Calculated properties

La3PbC in Pm-3m; r2SCAN; unit cell volume: 144.7 Å³; number of formula units Z: 1
KRbCd2F6 in Fm-3m, cubic; r2SCAN+D3(BJ); unit cell volume: 675.2 Å³; number of formula units Z: 4
Ba7Ti6Si(BO3)14 in R-3c, rhombohedral; r2SCAN+rVV10; unit cell volume (hexagonal axes): 4922 Å³; number of atoms in the cell: 420
ordered In0.5Al0.5N in P3m1, trigonal; PBEsol; unit cell volume: 51.61 Å³; number of atoms in the cell: 4
CaPS3 in R-3, rhombohedral; r2SCAN+D3(BJ); unit cell volume (hexagonal axes, 30 atoms): 701.9 Å³
Ni14PtZn in Amm2, orthorhombic; r2SCAN; unit cell volume (Z = 2): 353.6 Å³
Zr2NP in R-3m; PBE; unit cell volume (hexagonal axes): 181.8 Å³; number of atoms in the cell: 12
BaLaBi in I4/mmm; MACE-MPA-0 (machine-learned potential); unit cell volume: 479.0 Å³; number of atoms in the cell: 12; volume per atom: 39.92 Å³